Calculated properties

Crystal & Symmetry & Functional & Remark & Result \\
\hline
PtNbS3Se & #6 & GFN1-xTB (tight binding) & doubtful: it relaxed to a cell whose proportions differ from the given one's by over 8% & unit-cell volume (Z = 1) 102.6 Å³ \\
ScTi3N3 & Pm-3m & r²SCAN & - & unit-cell volume 79.52 Å³; number of atoms in the cell 7; volume per atom 11.36 Å³ \\
La2SiN2S2 & P-1 & r2SCAN+rVV10 & - & unit-cell volume (Z = 2) 284.6 Å³; volume per atom 20.33 Å³ \\
CaGeF6 & #225 & r²SCAN & - & unit-cell volume (32 atoms) 527.8 Å³; volume per atom 16.49 Å³ \\
AlGa2S4 & #164 & r2SCAN+rVV10 & - & unit-cell volume 285.6 Å³; number of formula units Z 2 \\
Mn2Hf & #194 & DFT-LDA & - & unit-cell volume 157.2 Å³; number of formula units Z 4 \\
Ti3Ca2O8 & #12 & HSE & - & unit-cell volume 318.6 Å³; number of formula units Z 2; volume per atom 12.25 Å³ \\
SnPd5Se2 & #139 & r2SCAN+D3(BJ)-ATM & - & unit-cell volume 290.1 Å³; number of formula units Z 2 \\
Ga2Ti5HfO2 & #38 & r²SCAN & - & unit-cell volume 277.8 Å³; number of atoms in the cell 20 \\
CuInSb & #216 & PET-OMat-S (machine-learned potential) & - & unit-cell volume 274.3 Å³; number of atoms in the cell 12 \\
AgBaF6 & #12 & SevenNet-0 (machine-learned potential) & doubtful & unit-cell volume 250.5 Å³; number of formula units Z 2 \\
PSe & #14 & r2SCAN+rVV10 & - & unit-cell volume (Z = 16) 843.5 Å³; volume per atom 26.36 Å³ \\